DFT results

[r2SCAN+rVV10] a-Ge33S67 (remark: a learned potential made the glass; this method failed its lab check; its conductivities tend to be low): Allen-Feldman thermal conductivity at 100 K = 0.172 W m-1 K-1, Allen-Feldman thermal conductivity at 150 K = 0.196 W m-1 K-1, Allen-Feldman thermal conductivity at 200 K = 0.209 W m-1 K-1, Allen-Feldman thermal conductivity at 250 K = 0.217 W m-1 K-1, Allen-Feldman thermal conductivity at 400 K = 0.228 W m-1 K-1, Allen-Feldman thermal conductivity at 500 K = 0.231 W m-1 K-1
[r2SCAN] Sc5MgIn3 [P63/mcm, hexagonal]: first-neighbor distance r(Sc–In) = 2.91 Å, dNN(Mg–Mg) = 3.11 Å, dNN(Sc–Sc) = 3.11 Å
[r2SCAN] BaSbO2Cl [Cmcm, orthorhombic]: first-neighbor distance r(Sb–O) = 2.08 Å, first-neighbor distance r(Ba–O) = 2.73 Å, first-neighbor distance r(Ba–Cl) = 3.18 Å
[r2SCAN] quadruple perovskite LaCu3Ru4O12: perceptual lightness L* = 57, CIELAB chroma = 6
[r2SCAN] YNiCu11 [C2/m, monoclinic]: reflectance at a wavelength of 450 nm = 57 %, reflectance at a wavelength of 550 nm = 64 %, reflectance at a wavelength of 633 nm = 66 %, reflectance at a wavelength of 650 nm = 67 %
[HSE06 with spin–orbit coupling] LaSb3O9 [Cmcm], electrons: S (300 K, doping 1e+18 cm⁻³) = -364 uV/K, S (300 K, doping 1e+19 cm⁻³) = -177 uV/K, S (300 K, doping 1e+20 cm⁻³) = -52 uV/K
[r2SCAN+U] CoTa3(PO4)6 [P1, triclinic]: Co magnetic moment = 3.14 μ_B
[vdW-DF-cx] RuZn6 [Fm-3m]: volume per atom = 14.7 A^3/atom
[r2SCAN] Mn5Pd4Pt [Pmmm, orthorhombic]: total magnetic moment per atom = 0.00 μ_B/atom
[r2SCAN] TaNbNi2Al4 (010) surface [Cm, monoclinic], 5.6 Å film: nearest-neighbor distance averaged over all atoms = 2.511 Å, geometric slab thickness excluding atomic radii = 4.453 Å, minimum interatomic distance = 2.411 Å
[r2SCAN] Cs2RbTlF6 [Fm-3m, cubic]: electron effective mass m* = 0.80 m0
[r2SCAN] Rh4Ge3As [Pm, monoclinic]: shear elastic modulus = 80.1 GPa, tensile modulus = 209 GPa, Poisson's ratio (μ) = 0.30, density ρ = 9.61 g/cm3, bulk modulus under hydrostatic loading = 175 GPa, AU = 0.40
[r2SCAN+U] MgCrSi2O6 [C2/c, monoclinic]: electron effective mass at 4° from the normal to the bc plane = 2.8 m0, me*[010] = 5.1 m0, me* at 4° from c = 10 m0
[r2SCAN+U] Ca2FeSbO6 [P21/m]: effective mass of electrons in the [101] direction = 27 m0
[PBEsol] Mg5S3Se2 [Cm, monoclinic], -2.4% biaxial strain in the (001) plane (remark: without LO-TO splitting): maximum zone-center phonon frequency (no LO-TO splitting) = 373 cm-1
[r2SCAN] Sc4GeCSb [Cmcm, orthorhombic]: EFG tensor eigenvalue Vzz for Sb = -7.36 ×10²¹ V/m², asymmetry parameter of the electric field gradient at Sb = 0.16, Sb NQCC (absolute value) = 96.7 MHz, Sb NQR frequency ν_NQR (highest line) = 28.9 MHz
[r2SCAN] MoO3 [Pnna, orthorhombic], N-for-O substitution (N_O) (next to 2 Mo), 1 in 24: net μ_spin per cell = 1 μ_B, largest local spin magnetic moment μ_spin = 0.655 μ_B
[MS-PBEl] NbTiMoS6 [P3m1, trigonal], +2% biaxial strain in the (0001) plane, other dimensions held (remark: doubtful: the average over energy may be far from the value at the Fermi level itself, and can even change the other way): electronic DOS in a window of about ±0.2 eV centered on the Fermi energy = 0.450 states/eV per atom
[r2SCAN] CdB2GeO6 [R-3, rhombohedral]: formation enthalpy = -2.14 eV per atom
[PET-OMAD-S (machine-learned potential)] HfAuAl [F-43m, cubic]: wavenumber of the lowest-lying optical phonon at the Brillouin zone centre (negative if imaginary) = 162.2 cm-1
[r2SCAN] Y4ZrSi3 [P-31m]: total magnetic moment per atom = 0.02 μ_B/atom
[r2SCAN+rVV10] Cs2LiAgSe2 [Ibam, orthorhombic]: volume per atom = 29.0 A^3/atom
[r2SCAN+U+rVV10] Hg2In3TiCl6 [C2/m, monoclinic]: saturation magnetic polarisation Js = 0.034 T
[r2SCAN+U] NaPu2Br6 [R3]: number of electrons in occupied 6d states per Pu atom = 1.6, number of electrons in occupied 5f states per Pu atom = 5.6, centre of gravity of the occupied Pu 5f states with respect to the top of the valence band = -1.22 eV, number of electrons in occupied 4p states per Br atom = 5.4, centre of gravity of the occupied Br 4p states with respect to the top of the valence band = -4.13 eV